{"formula": "hexagonal diamond Si", "sg": "P63/mmc", "xc": "r2SCAN meta-GGA", "field gradient Vzz (Si) [×10²¹ V/m²]": 0.39, "field gradient's asymmetry (Si)": 0.00}
{"formula": "B36CSi9Y2", "sg": "Cm, No. 8", "xc": "r²SCAN shifted to the HSE06 gap", "refractive index at 589 nm (at 32° from a)": 3.29, "refractive index at 589 nm (along b)": 3.35, "refractive index at 589 nm (at 47° from c)": 3.40}
{"formula": "HfPtZr2", "sg": "Imm2, No. 44", "xc": "r2SCAN meta-GGA", "width of hyperbolic range [eV]": 0.00, "mean interband ε2 from 800 to 2500 nm": 56}
{"formula": "Ca2SSb2Sr2", "sg": "I4/mmm, No. 139", "xc": "r²SCAN+rVV10", "nearest neighbours (Ca–S) [Å]": 2.58, "nearest neighbours (Sr–S) [Å]": 3.00, "nearest neighbours (Sr–Sb) [Å]": 3.32}
{"formula": "Ba(ClO4)2·3H2O", "sg": "P6_3/m, No. 176", "xc": "r²SCAN shifted to the HSE06 gap", "onset of direct absorption at 1 per μm [eV]": 8.51, "calculated onset above band gap [eV]": 0.80, "onset of direct absorption at 10 per μm [eV]": 8.82, "direct absorption at 589 nm [per μm]": 0.00, "efficiency of an ideal solar cell 0.5 μm thick by direct absorption [%]": 0.0}
{"formula": "La2MgNiO6", "sg": "R-3, No. 148", "case": "Ca dopant on a La site", "xc": "r²SCAN with HSE06 band edges", "zero phonon line (electron capture at charge 0) [eV]": 2.29, "relaxation energy (electron capture at charge 0) [eV]": 0.58, "mean phonon energy (electron capture at charge 0) [meV]": 51, "lower bound on the Huang Rhys factor (electron capture at charge 0)": 11.3, "classical barrier to nonradiative capture (electron capture at charge 0) [eV]": 1.28, "emission peak if radiative (electron capture at charge 0) [eV]": 1.72}
{"formula": "half-Heusler IrSbTi", "case": "H in an interstitial position", "xc": "r²SCAN, against HSE06's band edges", "defect's donor level, below the conduction-band bottom [eV]": 0.54, "defect's acceptor level, above the valence-band top [eV]": 1.15, "defect's deepest level, from the nearer band edge [eV]": 0.54, "formation energy of interstitial H⁺ at the valence-band top [eV]": 0.87}
{"formula": "TiTaRe2", "sg": "Fm-3m", "xc": "r2SCAN meta-GGA", "volume [Å³/atom]": 15.6}
{"formula": "Fe3Ge2V2", "sg": "R3m, No. 160", "xc": "r2SCAN meta-GGA", "mean phonon frequency (V) [cm-1]": 251, "mean phonon frequency (Fe) [cm-1]": 264, "mean phonon frequency (Ge) [cm-1]": 212}
{"formula": "Li4U3TiS8", "sg": "R-3m", "xc": "r2SCAN meta-GGA", "sizes of spin moments (with spin-orbit coupling, U) [μB]": 2.21, "sizes of spin moments (with spin-orbit coupling, Ti) [μB]": 1.30, "net spin moment (with spin-orbit coupling) [μB per formula unit]": 9.67}
{"formula": "WNi2", "sg": "P6/mmm", "case": "neutral W vacancy, 36-atom cell", "xc": "r2SCAN meta-GGA", "mean outward shift of the defect site's first shell of neighbours [Å]": -0.039, "largest shift of a host atom [Å]": 0.155}
{"formula": "Au12In3Mg", "sg": "P4/mmm, No. 123", "xc": "r2SCAN meta-GGA", "plasma frequency [eV]": 7.48, "rms Fermi velocity [×10⁵ m/s]": 11.2, "resistivity times mean free path [×10⁻¹⁶ Ω m²]": 10.2, "lowest plasma frequency [eV]": 7.23, "highest plasma frequency [eV]": 7.59, "resistivity times mean free path along best axis [×10⁻¹⁶ Ω m²]": 9.91}